DFT results

r2SCAN gives Ni2Cu2AuZn2 [C2/m] a nearest neighbours (Ni–Cu) of 2.49 Å, a nearest neighbours (Cu–Zn) of 2.51 Å and a nearest neighbours (Ni–Au) of 2.61 Å.